Sn₂Ge₂SSe₇ (P3m1, #156), neutral Ge_Se defect (site 1 of 7), 36-atom cell by HSE06+D3(BJ) (remark: doubtful: a label or description may not fit the structure that was computed) -> computed E_LUMO − E_HOMO 0.123 eV
Sr₄Cu₃Ga (Pmm2, #25) by r²SCAN -> L* 81, a* coordinate in CIELAB color space -5, b* value 13, chroma (C*_ab) 14
BaFeO₄ (Pnma, #62) by r2SCAN+U shifted to the HSE06 gap -> refractive index n (λ → ∞) 2.12, high-frequency dielectric constant 4.48, refractive index at a wavelength of 589 nm 2.23, long-wavelength birefringence 0.076, birefringence at a wavelength of 589 nm 0.084, Abbe number V_d 12
Ca2NbMoO6 (P21/c) by HSE06 -> maximum absolute site-projected moment within Mo spheres 1.64 μB
YPd₂GaSi (P4/nmm, #129) by r²SCAN -> hyperbolic bandwidth 0.00 eV, interband ε_2 averaged over 800–2500 nm 34
TlSrPuBr6 (P-31c) by r2SCAN+rVV10 -> shortest Pu–Br distance 2.88 Å, shortest Sr–Br distance 3.04 Å, shortest Tl–Br distance 3.28 Å
Ba2Ru7O18 (P-1), interstitial Mg by r²SCAN (remark: may include the filling of a band) -> single-atom magnesium binding energy in the host 3.19 eV, insertion voltage for a single Mg atom 1.59 V
Si₃N₄(0001) (P6₃/m)/PbSe(111) (Fm3̄m) stack, coincidence cell 2 by r2SCAN+rVV10 with HSE06 band edges -> barrier height for holes going from Si₃N₄ to PbSe -1.04 eV, barrier height for electrons going from PbSe to Si₃N₄ 4.44 eV